First-principles data

crystal	symmetry	functional	result
Li3Pd4In4	Pm	r2SCAN+rVV10	volume 17.3 Å³/atom
PbHgF4	Pmc21, No. 26	optB86b-vdW	density 9.20 g/cm³; energy above competing phases -7 meV/atom